formula & symmetry & functional & remark & result & experimental value \\
\hline
Ca$_{2}$NiCoSi$_{4}$O$_{12}$ & C2, #5 & r²SCAN+U & - & principal EFG component V$_{zz}$ at the Ni site -0.96 ×10²¹ V/m²; Ni-site field-gradient asymmetry parameter 0.16; magnitude of C$_{Q}$(Ni) 3.78 MHz; highest nuclear quadrupole resonance frequency of nickel 1.90 MHz; principal EFG component V$_{zz}$ at the Co site 10.1 ×10²¹ V/m²; Co-site field-gradient asymmetry parameter 0.46 & - \\
CsRbGa$_{3}$ & I4/mmm, #139 & r2SCAN & - & formation energy relative to the convex hull 5 meV atom⁻¹; atomisation energy per atom 2.20 eV/atom; ρ 4.62 g/cm3 & - \\
Ca6Rh5O15 & R32 & r²SCAN shifted to the HSE06 gap & - & direct optical absorption onset E$_{onset}$ at 10 μm⁻¹ 1.77 eV; ideal solar conversion efficiency of a 0.5 micron thick PV cell without phonon-assisted absorption 30.6 % & - \\
Ca$_{2}$Cu$_{4}$GaGe$_{3}$ & P$\bar{4}$m2, #115 & r2SCAN & - & DOS at E$_{F}$ 0.37 per eV per atom & - \\
HfZrGe & P$\bar{6}$2m, #189 & r2SCAN & - & free-carrier plasma frequency 2.86 eV; r.m.s. Fermi speed 3.83 ×10⁵ m/s; product of resistivity and mean free path 24.0 ×10⁻¹⁶ Ω m²; ω$_{p}$,min 1.78 eV; maximum plasma frequency 4.26 eV; figure of merit ρλ along the optimal transport axis 10.8 ×10⁻¹⁶ Ω m² & - \\
PtPdAgSi & P4mm, #99 & PBEsol & - & formation energy per atom -0.4 eV/atom & - \\
pyrochlore Cu$_{2}$Hg$_{2}$SF$_{6}$ & - & r2SCAN & the magnetic order is undecided & largest atomic magnetic moment 0.77 Bohr magnetons; magnetic polarization J 0.15 T; absolute DOS spin polarization at E$_{F}$ 100 %; energy gain of the FM state over the most stable alternative spin configuration 6 meV per magnetic atom & - \\
Sc2CH2 & P-3m1 & rVV10 & - & electronic density of states near the Fermi level (within about 0.2 eV) 0.132 states/eV per atom; G$_{VRH}$ 85.50 GPa; E$_{Hill}$ 206.4 GPa; elastic stiffness c11 248.7 GPa; elastic stiffness c12 61.56 GPa; elastic stiffness c13 59.08 GPa & - \\
Nb2Mn3Pt & P63/mmc & r²SCAN + spin-orbit coupling & - & magnetocrystalline anisotropy constant 1.45 MJ/m³; MCA energy 0.28 meV per magnetic atom & - \\
beryllium oxide & Pa$\bar{3}$, #205 & r2SCAN & - & B$_{0}$ 202 GPa & BeO (wurtzite, P63mc): bulk modulus = 220.1 GPa \\
interface of β-In$_{0.25}$Al$_{0.75}$GaO$_{3}$ with β-Ga$_{1.5}$Al$_{0.5}$O$_{3}$ grown on β-Al$_{0.75}$Ga$_{1.25}$O$_{3}$(001) & - & a dielectric-dependent hybrid + spin-orbit coupling & this method failed a lab check: barrier for holes & valence band offset (β-In0.25Al0.75GaO3 relative to β-Ga1.5Al0.5O3) -0.016 eV & - \\
Rh$_{2}$Al & Pnma, #62 & r2SCAN & - & average Rh Bader charge -1.03 e; average Al Bader charge 2.06 e & - \\
melilite-type Ba$_{2}$MgGe$_{2}$O$_{7}$ & - & HSE06 & - & net magnetization 0.0 μ_B/atom & - \\
(10$\bar{1}$) Sc$_{6}$Se$_{5}$ surface & C2/m, #12 & r2SCAN & - & surface energy σ 0.5 J/m² & - \\
Zr$_{3}$Se$_{4}$TeS & Cm, #8 & r²SCAN+rVV10 & without LO-TO splitting & highest phonon wavenumber at q = 0 (without LO–TO splitting) 293 cm^-1 & - \\
EuPdTl$_{2}$ & Cmcm, #63 & r2SCAN & - & stiffness coefficient c$_{44}$ 19.3 GPa; stiffness coefficient c$_{55}$ 40.9 GPa; stiffness coefficient c$_{66}$ 12.2 GPa & - \\